First-principles data

Crystal	Symmetry	Method	Photon energy at which the absorption coefficient reaches 10 μm⁻¹ [eV]	Reflectance at 589 nm [%]	Refractive index n (λ = 589 nm)	Extinction coefficient at 589 nm	Refractive index n (λ = 193 nm)	Extinction coefficient at 193 nm
InGa2AlSb4	#5	r2SCAN	1.740	43.42	4.392	1.405	0.767	2.249